First-principles data

* VTi3Mg4N8 in P63/mmc, double counting: following, bands: pbesol, kelvin: 600: PBEsol+DMFT at 600 K, paramagnetic band gap of the paramagnetic state from DMFT 0.0 eV, mass renormalisation factor within DMFT 1.67, γ per formula unit (DMFT) 15.7 mJ/(mol K²), DMFT long-time local moment along one axis in the paramagnetic state, maximum over sites 0.52 μB, largest DMFT instantaneous local moment m_inst along the spin quantisation axis 1.71 μB
* Sr2Ag2SeSF2 in P4mm: r2SCAN (remark: signs depend on the cell's orientation) Pockels coefficient r33 0.35 pm/V, Pockels coefficient r13 -0.22 pm/V, Pockels coefficient r51 -0.08 pm/V
* AcCl3 in P63/m: r²SCAN+rVV10 average on-site force constant of Ac 129 N/m, average on-site force constant of Cl 64 N/m
* Sr2(SeO4)F2 in C2/c: r2SCAN elastic stiffness constant C46 9.3 GPa
* K3ScBr6 in P21/c: r²SCAN+rVV10 average Bader volume per K atom 21.8 Å^3, average Bader volume per Sc atom 10.4 Å^3, average Bader volume per Br atom 42.1 Å^3
* chalcopyrite MgGeP2, holes: HSE06+SOC thermoelectric power at 300 K and a carrier density of 1e+18 cm⁻³ 409 uV/K, thermoelectric power at 300 K and a carrier density of 1e+19 cm⁻³ 232 uV/K, thermoelectric power at 300 K and a carrier density of 1e+20 cm⁻³ 129 uV/K, thermoelectric power at 300 K and a carrier density of 1e+21 cm⁻³ 58 uV/K
* I-42d AgAlSe2(101) on I-42d AgGaS2(101): HSE06 (remark: not checked against measurements) valence band discontinuity ΔEv (positive if higher in the film) 0.21 eV, conduction band discontinuity ΔEc (positive if higher in the film) 0.25 eV
* CaSn in Cmcm: r2SCAN mean net atomic charge of Ca from Bader analysis 1.36 e, mean net atomic charge of Sn from Bader analysis -1.36 e
* Rh2YLa in P4/mmm: r2SCAN number of electrons in occupied 4d states per Rh atom 8.4, centroid of the occupied Rh 4d PDOS (EF = 0) -2.21 eV
* α-Ge3N4, electrons: HSE06+SOC thermoelectric power at 300 K and a carrier density of 1e+18 cm⁻³ -326 uV/K, thermoelectric power at 300 K and a carrier density of 1e+19 cm⁻³ -146 uV/K, thermoelectric power at 300 K and a carrier density of 1e+20 cm⁻³ -40 uV/K
* pyrite-type GeN2 in Pa-3: r2SCAN total (electronic + ionic) dielectric constant 15
* IrMnZnO6 in P-31c: r²SCAN+U calculated lowest direct bandgap 0.70 eV